DFT results

In3CuMg (P2_1/c) was studied in r2SCAN meta-GGA, where its occupation n_3d per Cu atom equals 9.8, its occupied Cu 3d band center relative to the Fermi level equals -3.42 eV, its occupation n_5s per In atom equals 1.3, its occupied In 5s band center relative to the Fermi level equals -5.16 eV, its occupation n_5p per In atom equals 2.2 and its occupied In 5p band center relative to the Fermi level equals -3.43 eV.
Within r2SCAN meta-GGA, Ti2Ni4GaAl (P4/mmm) is found to have an occupation n_3d per Ti atom of 2.9, an occupied Ti 3d band center relative to the Fermi level of -2.61 eV, an occupation n_3d per Ni atom of 8.9, an occupied Ni 3d band center relative to the Fermi level of -2.39 eV, an occupation n_4s per Ga atom of 1.2 and an occupied Ga 4s band center relative to the Fermi level of -7.75 eV.
AlAg (P4/nmm) was studied in r2SCAN meta-GGA, where its occupation n_4d per Ag atom equals 9.7, its occupied Ag 4d band center relative to the Fermi level equals -6.05 eV, its occupation n_3p per Al atom equals 2.4 and its occupied Al 3p band center relative to the Fermi level equals -4.29 eV.
MoTi5 (P-1) was studied in r2SCAN meta-GGA, where its occupation n_3d per Ti atom equals 2.9, its occupied Ti 3d band center relative to the Fermi level equals -1.25 eV, its occupation n_4d per Mo atom equals 5.5 and its occupied Mo 4d band center relative to the Fermi level equals -1.83 eV.
AgNa2SbI6 (R3) was studied in r2SCAN+rVV10, where its occupation n_4d per Ag atom equals 9.9, its silver 4d band centre (filled states only, valence band top at zero) equals -3.05 eV, its occupation n_5s per Sb atom equals 2.0, its antimony 5s band centre (filled states only, valence band top at zero) equals -8.43 eV, its occupation n_5p per Sb atom equals 2.4 and its occupation n_5p per I atom equals 5.4.
Within r2SCAN meta-GGA, AuCu15Pt4 (P4/mmm) is found to have an occupation n_5d per Pt atom of 9.3, an occupied Pt 5d band center relative to the Fermi level of -3.16 eV, an occupation n_3d per Cu atom of 9.8, an occupied Cu 3d band center relative to the Fermi level of -2.52 eV, an occupation n_5d per Au atom of 9.7 and an occupied Au 5d band center relative to the Fermi level of -5.17 eV.
MnOF (Imma) was studied in r2SCAN+U, where its occupation n_3d per Mn atom equals 4.9, its manganese 3d band centre (filled states only, valence band top at zero) equals -2.93 eV, its occupation n_2p per O atom equals 5.0, its oxygen 2p band centre (filled states only, valence band top at zero) equals -2.65 eV, its occupation n_2p per F atom equals 5.7 and its fluorine 2p band centre (filled states only, valence band top at zero) equals -3.99 eV.
Sr2Cu2Al3 (C2/m) was studied in r2SCAN meta-GGA, where its occupation n_3d per Cu atom equals 9.7, its occupied Cu 3d band center relative to the Fermi level equals -3.59 eV, its occupation n_3p per Al atom equals 2.8 and its occupied Al 3p band center relative to the Fermi level equals -2.69 eV.
C12H8CuN2O4 (C2/c) was studied in r2SCAN+rVV10, where its occupation n_2p per C atom equals 2.6, its carbon 2p band centre (filled states only, valence band top at zero) equals -5.53 eV, its occupation n_2p per O atom equals 4.7 and its oxygen 2p band centre (filled states only, valence band top at zero) equals -3.48 eV.
Sc2Sn3 (Fdd2) was studied in r2SCAN meta-GGA, where its occupation n_3d per Sc atom equals 1.9, its occupied Sc 3d band center relative to the Fermi level equals -1.79 eV, its occupation n_5s per Sn atom equals 1.5, its occupied Sn 5s band center relative to the Fermi level equals -7.41 eV, its occupation n_5p per Sn atom equals 2.8 and its occupied Sn 5p band center relative to the Fermi level equals -3.06 eV.
GaRh2Y4 (R-3m) was studied in r2SCAN meta-GGA, where its occupation n_4p per Ga atom equals 2.4 and its occupied Ga 4p band center relative to the Fermi level equals -2.01 eV.
Within r2SCAN meta-GGA, AlPt2HfLa (I-4m2) is found to have an occupation n_5d per La atom of 2.0, an occupied La 5d band center relative to the Fermi level of -2.43 eV, an occupation n_4f per La atom of 0.2, an occupied La 4f band center relative to the Fermi level of -2.03 eV, an occupation n_5d per Hf atom of 2.9 and an occupied Hf 5d band center relative to the Fermi level of -2.84 eV.
Within r2SCAN meta-GGA, GaZn2CaGe (Imm2) is found to have an occupation n_3d per Zn atom of 10, an occupied Zn 3d band center relative to the Fermi level of -7.87 eV, an occupation n_4s per Ga atom of 1.4, an occupied Ga 4s band center relative to the Fermi level of -6.74 eV, an occupation n_4p per Ga atom of 2.9 and an occupied Ga 4p band center relative to the Fermi level of -3.79 eV.
Within r2SCAN meta-GGA, W3CeK2O12 (R-3m) is found to have an occupation n_5d per W atom of 3.0, a tungsten 5d band centre (filled states only, valence band top at zero) of -4.27 eV, an occupation n_2p per O atom of 4.8 and an oxygen 2p band centre (filled states only, valence band top at zero) of -2.31 eV.
Within r2SCAN meta-GGA, IrDyGe (Pnma) is found to have an occupation n_5d per Dy atom of 2.2, an occupied Dy 5d band center relative to the Fermi level of -2.79 eV, an occupation n_5d per Ir atom of 8.0, an occupied Ir 5d band center relative to the Fermi level of -2.91 eV, an occupation n_4s per Ge atom of 1.3 and an occupied Ge 4s band center relative to the Fermi level of -9.47 eV.
FeZr2Sc (Pnma) was studied in r2SCAN meta-GGA, where its occupation n_3d per Sc atom equals 1.8, its occupied Sc 3d band center relative to the Fermi level equals -1.46 eV, its occupation n_4d per Zr atom equals 3.2, its occupied Zr 4d band center relative to the Fermi level equals -1.67 eV, its occupation n_3d per Fe atom equals 6.9 and its occupied Fe 3d band center relative to the Fermi level equals -1.93 eV.
Within r2SCAN meta-GGA, Al3PdIr2Y3 (P-62m) is found to have an occupation n_3p per Al atom of 2.2 and an occupied Al 3p band center relative to the Fermi level of -2.92 eV.
Ti4Ag2O9 (C2/m) was studied in r2SCAN meta-GGA, where its occupation n_4d per Ag atom equals 9.8, its silver 4d band centre (filled states only, valence band top at zero) equals -2.25 eV, its occupation n_3d per Ti atom equals 2.0, its titanium 3d band centre (filled states only, valence band top at zero) equals -4.29 eV, its occupation n_2p per O atom equals 4.9 and its oxygen 2p band centre (filled states only, valence band top at zero) equals -3.66 eV.
La2NIBr2 (C2/m) was studied in r2SCAN+rVV10, where its occupation n_5p per I atom equals 5.3, its iodine 5p band centre (filled states only, valence band top at zero) equals -1.37 eV, its occupation n_4p per Br atom equals 5.3 and its bromine 4p band centre (filled states only, valence band top at zero) equals -2.74 eV.
Sc4MgCuGa2 (R-3m) was studied in r2SCAN meta-GGA, where its occupation n_4p per Ga atom equals 3.0 and its occupied Ga 4p band center relative to the Fermi level equals -2.31 eV.
Within r2SCAN meta-GGA, ordered NiIn0.5Ga0.5 (P6_3/mmc) is found to have an occupation n_3d per Ni atom of 8.9, an occupied Ni 3d band center relative to the Fermi level of -1.81 eV, an occupation n_5s per In atom of 1.1, an occupied In 5s band center relative to the Fermi level of -6.15 eV, an occupation n_5p per In atom of 2.3 and an occupied In 5p band center relative to the Fermi level of -3.66 eV.
Within r2SCAN meta-GGA, Pd15Fe4Cr (P4/mmm) is found to have an occupation n_3d per Cr atom of 4.8, an occupied Cr 3d band center relative to the Fermi level of -1.68 eV, an occupation n_3d per Fe atom of 6.3, an occupied Fe 3d band center relative to the Fermi level of -4.07 eV, an occupation n_4d per Pd atom of 9.3 and an occupied Pd 4d band center relative to the Fermi level of -2.94 eV.
Within r2SCAN+rVV10, InAcPbCl6 (P4_2nm) is found to have an occupation n_6s per Pb atom of 2.0, a lead 6s band centre (filled states only, valence band top at zero) of -6.76 eV, an occupation n_6p per Pb atom of 1.2, an occupation n_5s per In atom of 1.9, an indium 5s band centre (filled states only, valence band top at zero) of -1.71 eV and an occupation n_5p per In atom of 0.7.
Zn4AuPd5 (P4/mmm) was studied in r2SCAN meta-GGA, where its occupation n_4d per Pd atom equals 9.6, its occupied Pd 4d band center relative to the Fermi level equals -3.14 eV, its occupation n_5d per Au atom equals 9.8, its occupied Au 5d band center relative to the Fermi level equals -4.01 eV, its occupation n_3d per Zn atom equals 10 and its occupied Zn 3d band center relative to the Fermi level equals -7.45 eV.